Calculated properties

## rhombohedral BaCaPBr (space group R-3m)
r²SCAN results
unit cell volume (hexagonal axes, 24 atoms): 819.1 Å³

## V3Mo13 (space group Amm2)
PBEsol results
unit cell volume (32 atoms): 475.9 Å³
volume per atom: 14.87 Å³

## InAl4As5 (space group P21)
r2SCAN+rVV10 results
unit cell volume: 946.0 Å³
number of atoms in the cell: 40

## trigonal MgPbSnTe3 (space group P3m1)
PET-OMat-S (machine-learned potential) results
unit cell volume (6 atoms): 190.3 Å³
volume per atom: 31.72 Å³

## K2SnO3 (space group Pnma)
r²SCAN results
unit cell volume: 418.8 Å³
number of formula units Z: 4

## rhombohedral Mn7Ni8Sn (space group R-3m)
PBE results
unit cell volume (hexagonal axes): 612.5 Å³
number of atoms in the cell: 48

## 211 MAX phase Nb2AlC
PBEsol results
unit cell volume: 114.3 Å³
number of formula units Z: 2

## orthorhombic MoB4 (space group Immm)
PET-MAD-S 1.6 (machine-learned potential) results
unit cell volume (Z = 2): 83.95 Å³

## hexagonal NaPdH (space group P-6m2)
r²SCAN results
unit cell volume: 40.17 Å³
number of formula units Z: 1

## trigonal BaSrSc4O8 (space group P-31m)
PBEsol results
unit cell volume: 229.5 Å³
number of formula units Z: 1

## rhombohedral AgAlS2 (space group R-3m)
r²SCAN results
unit cell volume (hexagonal axes): 235.8 Å³
number of formula units Z: 3

## trigonal Mg7In2 (space group P-31m)
r²SCAN results
unit cell volume: 204.6 Å³
number of atoms in the cell: 9

## hexagonal GaAs (space group P63/mmc)
CHGNet 0.3.0 (machine-learned potential) results
unit cell volume (Z = 2): 81.27 Å³

## triclinic HfTiZr2S2Se6 (space group P1)
rVV10 results
unit cell volume: 292.9 Å³
number of formula units Z: 1

## tetragonal K2TeI4 (space group I4/mmm)
r²SCAN results
unit cell volume (Z = 2): 631.5 Å³

## rhombohedral SnGeSb2S5 (space group R3m)
LDA results
unit cell volume (hexagonal axes, Z = 3): 605.5 Å³

## cubic Mg2GeSe4 (space group Fd-3m)
optB88-vdW results
unit cell volume: 1356 Å³
number of atoms in the cell: 56

## orthorhombic CsSi3BP4 (space group Pbcm)
vdW-DF-cx results
unit cell volume (Z = 4): 826.6 Å³

## tetragonal Co3TiSe4 (space group P-4)
r2SCAN+rVV10 results
unit cell volume: 168.4 Å³
number of atoms in the cell: 8
volume per atom: 21.05 Å³

## rhombohedral V2Mn3Ru3 (space group R3m)
r²SCAN results
unit cell volume (hexagonal axes): 323.3 Å³
number of formula units Z: 3
volume per atom: 13.47 Å³

## monoclinic MgBi2O6 (space group C2/m)
r²SCAN results
unit cell volume: 216.4 Å³
number of formula units Z: 2

## Li2SrPbN2 (space group Fmmm)
PBE results
unit cell volume (48 atoms): 855.5 Å³

## cubic inverse perovskite Ca3GeO
PBEsol results
unit cell volume: 102.6 Å³
number of atoms in the cell: 5

## Mg4TiSi3O12 (space group P1)
HSE06 results
unit cell volume (20 atoms): 210.6 Å³

## rhombohedral GaAlN2 (space group R3m)
PBEsol+D3(BJ) results
unit cell volume (hexagonal axes): 132.3 Å³
number of formula units Z: 3
volume per atom: 11.03 Å³

## MnPt7 (space group I4/mmm)
PBEsol results
unit cell volume: 237.4 Å³
number of formula units Z: 2
volume per atom: 14.83 Å³

## monoclinic FeCo3Pt3 (space group Cm)
MACE-MPA-0 (machine-learned potential) results
unit cell volume (14 atoms): 187.4 Å³

## rhombohedral ZrS2 (space group R-3m)
rVV10 results
unit cell volume (hexagonal axes): 212.6 Å³
number of atoms in the cell: 9
volume per atom: 23.63 Å³

## Rh3Ni5 (space group Cmmm)
r²SCAN results
unit cell volume: 192.3 Å³
number of atoms in the cell: 16

## L12 FeCu3 (space group Pm-3m)
r²SCAN results
remark: not the ground state
unit cell volume (Z = 1): 47.41 Å³

## tetragonal CaPu2Se4 (space group I-42d)
r²SCAN results
unit cell volume (28 atoms): 695.2 Å³

## trigonal MgZnO2 (space group P3m1)
r²SCAN results
unit cell volume: 47.23 Å³
number of formula units Z: 1